Computed values

| compound | space group | system | functional | remark | result |
|---|---|---|---|---|---|
| Al9 La2 Pd3 | C2/c, monoclinic | - | r2SCAN | - | volume per atom 18.0 A^3/atom |
| K2 P2 S7 V1 | C2/m, monoclinic | - | r2SCAN+rVV10 shifted to the HSE06 gap | - | zero-frequency electronic refractive index 2.17; ε_inf 4.70; index of refraction n for 589 nm light 2.38; long-wavelength birefringence 0.226; 589 nm birefringence 0.442; direct absorption onset at α = 1 μm⁻¹ 2.13 eV |
| Nb1 S4 | C2/c, monoclinic | - | r2SCAN+rVV10 | - | mean Bader basin volume V_Bader of Nb 12.3 Å^3; mean Bader basin volume V_Bader of S 25.0 Å^3 |
| WHfMoO6 | P312 | - | PBEsol | - | spin polarization near EF -44.27 % |
| Ca1 Cu1 Pu1 Se3 | Cmcm, orthorhombic | - | r2SCAN | - | NV (300 K) 3.8e+19 cm^-3; VB1–VB2 splitting in the spin channel of the VBM 0.22 eV; energy offset to the valence-band maximum of the other spin channel 0.80 eV |
| Fe1 Gd1 H6 Na1 | F-43m, cubic | - | r2SCAN | - | average Bader charge of Na 0.83 e; average Bader charge of Gd 1.88 e; average Bader charge of Fe 0.36 e; average Bader charge of H -0.51 e |
| Cu1 Y5 Zn4 | P4/mmm, tetragonal | - | r2SCAN | metallic, and in good metals electrons carry most of the heat | B/G 1.83; longitudinal sound velocity vL 4.49 km/s; transverse wave speed cT 2.52 km/s; Debye sound velocity vD 2.81 km/s; Debye temperature θD 297 K; minimum phonon thermal conductivity 0.67 W/mK |
| N2 Sr1 Ti1 | P4/nmm, tetragonal | substitutional Cr impurity at the Ti site, at the chemical potential limit most favorable to the defect | r2SCAN with HSE06 band edges | further charges may be stable | defect formation energy at the valence band maximum (q = +2) -1.23 eV; defect formation energy at the valence band maximum (q = +1) -0.91 eV |